r2SCAN+rVV10 shifted to the HSE06 gap predicts that bismuth tin telluride (Bi6SnTe10) in R-3m has a refractive index in the long-wavelength limit of 5.19, an optical dielectric constant of 27.0, a real refractive index (589 nm) of 6.75, a long-wavelength birefringence of 0.243, a Δn(589 nm) of 0.134 and a lowest photon energy with direct absorption coefficient α_dir ≥ 1 μm⁻¹ of 1.01 eV.

r2SCAN+U shifted to the HSE06 gap predicts that weberite Na2NiInF7 has a refractive index in the long-wavelength limit of 1.46, an optical dielectric constant of 2.12, a real refractive index (589 nm) of 1.47, a long-wavelength birefringence of 0.002, a Δn(589 nm) of 0.002 and a constringence of 69.

r2SCAN+U+rVV10 shifted to the HSE06 gap gives sodium strontium manganese bromide (Na2SrMnBr8) in P2/m a refractive index in the long-wavelength limit of 2.56, an optical dielectric constant of 6.56, a real refractive index (589 nm) of 1.70, a long-wavelength birefringence of 0.509, a Δn(589 nm) of 0.679 and a lowest photon energy with direct absorption coefficient α_dir ≥ 1 μm⁻¹ of 0.81 eV.

r2SCAN+rVV10 shifted to the HSE06 gap predicts that C2H12F6N2Si in Pnnm has a refractive index in the long-wavelength limit of 1.40, an optical dielectric constant of 1.95, a real refractive index (589 nm) of 1.40, a long-wavelength birefringence of 0.008, a Δn(589 nm) of 0.009 and a constringence of 110.

r2SCAN shifted to the HSE06 gap predicts that magnesium cadmium plutonium oxide (MgCd2PuO6) in R3 has a refractive index in the long-wavelength limit of 2.16, an optical dielectric constant of 4.64, a real refractive index (589 nm) of 2.24, a long-wavelength birefringence of 0.060, a Δn(589 nm) of 0.069 and a lowest photon energy with direct absorption coefficient α_dir ≥ 1 μm⁻¹ of 2.70 eV.

r2SCAN+rVV10 shifted to the HSE06 gap predicts that C28H24N6NiO4S4 in P-1 has a refractive index in the long-wavelength limit of 1.97, an optical dielectric constant of 3.87, a real refractive index (589 nm) of 2.07, a long-wavelength birefringence of 0.600, a Δn(589 nm) of 0.962 and a lowest photon energy with direct absorption coefficient α_dir ≥ 1 μm⁻¹ of 1.81 eV.

r2SCAN shifted to the HSE06 gap gives RbNaBiF6 in P-31c a refractive index in the long-wavelength limit of 1.48, an optical dielectric constant of 2.18, a real refractive index (589 nm) of 1.50 and a long-wavelength birefringence of 0.017.

r2SCAN shifted to the HSE06 gap gives barium neptunium titanium oxide (BaNpTiO6) in P-31c a refractive index in the long-wavelength limit of 2.02, an optical dielectric constant of 4.09, a real refractive index (589 nm) of 2.08, a long-wavelength birefringence of 0.182, a Δn(589 nm) of 0.207 and a constringence of 25.